First-principles data

At the Stillinger-Weber (force field) level, HgZnSeTe (space group Pmm2) shows a conventional cell volume of 112.0 Å³ and a number of formula units Z of 1.
At the r2SCAN+U level, VMg3O4 (space group P2/c) shows a cell volume V of 152.0 Å³ and a number of atoms in the cell of 16.
At the r²SCAN level, AgNi3Al4 (space group P4/mmm) shows a conventional cell volume (Z = 1) of 102.4 Å³ and a volume per atom of 12.79 Å³.
At the GGA-PBEsol level, TaZrC2 (space group P4/mmm) shows a cell volume of 46.91 Å³ and a number of formula units Z of 1.
At the GGA-PBEsol level, monoclinic HfO2 shows a unit cell volume (12 atoms) of 137.5 Å³.
At the r²SCAN level, CeRb3F7 (space group Cm) shows a cell volume V of 468.6 Å³ and a number of formula units Z of 2.
At the vdW-DF2 level, BaAgZn2Ga (space group Imm2) shows a cell volume of 264.8 Å³, a number of atoms in the cell of 10 and a volume per atom of 26.48 Å³.
According to GGA-PBEsol, W4TaZrNb2Si4 (space group Amm2) has a unit cell volume (24 atoms) of 367.5 Å³.
According to r²SCAN, Tl2TiO3 (space group Pnma) has a cell volume V (24 atoms) of 393.1 Å³.
According to GGA-PBE, BeNbSi (space group P-6m2) has a cell volume of 39.12 Å³ and a number of formula units Z of 1.
At the PET-OMat-S (machine-learned potential) level, NiPd3Fe3Mn (space group Pmm2) shows a conventional cell volume of 107.4 Å³, a number of atoms in the cell of 8 and a volume per atom of 13.43 Å³.
According to vdW-DF-cx, Mg4Sb2Te (space group R-3m) has a volume of the unit cell (hexagonal axes) of 550.2 Å³, a number of formula units Z of 3 and a volume per atom of 26.20 Å³.
According to GGA-PBE, NbAlO4 (space group Imm2) has a volume of the conventional unit cell of 204.1 Å³ and a number of atoms in the cell of 12.
According to r2SCAN+rVV10, ULiTe2 (space group P-3m1) has a unit cell volume (Z = 1) of 115.4 Å³.
At the r2SCAN+rVV10 level, Ti2Na2TeO8 (space group C2/m) shows a unit cell volume of 326.0 Å³ and a number of atoms in the cell of 26.
At the r2SCAN+U level, Mn2SrBaO5 (space group P4/mmm) shows a volume of the unit cell (Z = 1) of 118.4 Å³ and a volume per atom of 13.16 Å³.
At the r²SCAN level, Al2InZr (space group P4/mmm) shows a unit-cell volume (Z = 1) of 74.97 Å³ and a volume per atom of 18.74 Å³.
According to r²SCAN, Nb9Pt4Ga (space group I4/mcm) has a volume of the conventional unit cell (56 atoms) of 950.9 Å³.
At the r²SCAN level, LaRuIn (space group P-62m) shows a unit cell volume of 206.5 Å³ and a number of atoms in the cell of 9.
According to r²SCAN, Ca7Sr6 (space group R-3m) has a cell volume (hexagonal axes) of 1973 Å³ and a number of atoms in the cell of 39.
According to SevenNet-0 (machine-learned potential), PtNi3SeTe3 (space group P3m1) has a unit cell volume (Z = 1) of 149.7 Å³ and a volume per atom of 18.71 Å³.
At the GGA-PBEsol level, Cs2TeBrF6 (space group Fm-3m) shows a cell volume of 980.7 Å³ and a number of atoms in the cell of 40.
At the r²SCAN level, Al2MnO4 spinel shows a unit cell volume (56 atoms) of 550.5 Å³.
According to r²SCAN, CuCo4C4 (space group P-3m1) has a unit-cell volume (Z = 1) of 79.29 Å³.